| Compound | Symmetry | Case | Method | Remark | Result |
|---|---|---|---|---|---|
| monoclinic aluminum(III) oxide | C2/m, monoclinic | free holes | r²SCAN + spin-orbit coupling | - | Seebeck coefficient at 900 K (doping 1e+18 per cm³) 792 μV/K; Seebeck coefficient at 900 K (doping 1e+19 per cm³) 593 μV/K; Seebeck coefficient at 900 K (doping 1e+20 per cm³) 394 μV/K; Seebeck coefficient at 900 K (doping 1e+21 per cm³) 190 μV/K |
| trigonal CaMg2SbAs | P3m1, trigonal | mobile electrons | r²SCAN + spin-orbit coupling | - | Seebeck coefficient at 900 K (doping 1e+18 per cm³) -677 μV/K; Seebeck coefficient at 900 K (doping 1e+19 per cm³) -483 μV/K; Seebeck coefficient at 900 K (doping 1e+20 per cm³) -287 μV/K; Seebeck coefficient at 900 K (doping 1e+21 per cm³) -109 μV/K |
| NaLi3Si6 | Pnma | holes | r²SCAN + spin-orbit coupling | The undoped crystal's own electrons and holes change the coefficient by 10 μV/K or more up to 10¹⁸ per cm³ at 300 K, up to 10¹⁹ at 600 K and up to 10²⁰ at 900 K, and the second set's often at heavier doping and lower temperature too. Those values hang on the gap, and on giving electrons and holes the same relaxation time. r2SCAN usually makes a gap too narrow. HSE06 gives these bands a gap of 0.47 eV | Seebeck coefficient at 900 K (doping 1e+20 per cm³) 153 μV/K; Seebeck coefficient at 900 K (doping 1e+21 per cm³) 53 μV/K |
| orthorhombic calcium metaborate | Pbcn, orthorhombic | free holes | r²SCAN + spin-orbit coupling | - | Seebeck coefficient at 900 K (doping 1e+18 per cm³) 822 μV/K; Seebeck coefficient at 900 K (doping 1e+19 per cm³) 624 μV/K; Seebeck coefficient at 900 K (doping 1e+20 per cm³) 426 μV/K; Seebeck coefficient at 900 K (doping 1e+21 per cm³) 232 μV/K |
| monoclinic Ba3Zn6Si4TeO20 | C2/m, monoclinic | mobile electrons | HSE06 + spin-orbit coupling | - | Seebeck coefficient at 900 K (doping 1e+18 per cm³) -529 μV/K; Seebeck coefficient at 900 K (doping 1e+19 per cm³) -333 μV/K; Seebeck coefficient at 900 K (doping 1e+20 per cm³) -150 μV/K |
| triclinic Pb2B2O5 | P1, triclinic | free holes | r²SCAN + spin-orbit coupling | The holes are so heavy that they may hop rather than move in bands, which the calculation assumes | Seebeck coefficient at 900 K (doping 1e+18 per cm³) 763 μV/K; Seebeck coefficient at 900 K (doping 1e+19 per cm³) 564 μV/K; Seebeck coefficient at 900 K (doping 1e+20 per cm³) 366 μV/K; Seebeck coefficient at 900 K (doping 1e+21 per cm³) 166 μV/K |
| cubic Ca4P2Se | Fd-3m, cubic | mobile electrons | HSE06 + spin-orbit coupling | - | Seebeck coefficient at 900 K (doping 1e+18 per cm³) -537 μV/K; Seebeck coefficient at 900 K (doping 1e+19 per cm³) -340 μV/K; Seebeck coefficient at 900 K (doping 1e+20 per cm³) -160 μV/K |
| ZrGeTe | P4/nmm | holes | r²SCAN + spin-orbit coupling | The undoped crystal's own electrons and holes change the coefficient by 10 μV/K or more up to 10²¹ per cm³ at 300 K, up to 10²¹ at 600 K and up to 10²¹ at 900 K, and the second set's often at heavier doping and lower temperature too. Those values, of which some even have their sign reversed, hang on the overlap, and on giving electrons and holes the same relaxation time. r2SCAN can close a real gap. HSE06 gives these bands no gap | Seebeck coefficient at 900 K (doping 1e+21 per cm³) 7 μV/K |